Computed values

orthorhombic La2 S3 (Pnma) by revPBE+D3 -> longitudinal sound speed c_l 4.94 km/s, transverse sound velocity v_t 2.71 km/s, Debye temperature θ_D 311 K; vs lab value: Debye temperature = 317 K (α)
amorphous Si28.2B6.2O65.6 by r2SCAN+rVV10 (remark: a learned potential made the glass; the cells have voids) -> speed of sound (longitudinal) 5.50 km/s, transverse speed of sound 3.27 km/s
amorphous Si26.4B8.3O65.3 by r2SCAN+rVV10 (remark: a learned potential made the glass) -> speed of sound (longitudinal) 5.63 km/s, transverse speed of sound 3.34 km/s